First-principles data

hexagonal Mn2Co3Si (P63/mmc, #194) by r2SCAN → volume of the unit cell (Z = 2) 145.9 Å³, volume per atom 12.16 Å³